Computed values

InTe (R-3m), As on Te's site by DD-RSH-CAM => acceptor ionization energy (0/-1) 0.03 eV, (0/-1) acceptor level below the conduction band 1.15 eV
Cu₂O₁₄Sr₉Zn₄ (C2/m, No. 12), La(Sr) defect, site 4i at 0.19 0 0.73 by HSE06 hybrid DFT => (+1/-1) transition level above the valence band 3.28 eV, (+1/-1) transition level below the conduction band 0.35 eV
AlBCu₂S₄ (I4̄, No. 82), Ni(Cu) defect, site 2c at 0 0.5 0.25 by DD-RSH-CAM => (+1/0) donor level above the valence band 1.75 eV, donor ionization energy (+1/0) 1.83 eV
ordered Hf₀.₅Zr₀.₅O₂ (Pc, No. 7), V(Zr)–F(O) pair, an ordered alloy by HSE06 hybrid DFT (remark: the host may rearrange around F_O–v_Zr(0); F_O–v_Zr can rearrange into a lower defect) => acceptor ionization energy (0/-1) 1.69 eV, (0/-1) acceptor level below the conduction band 3.89 eV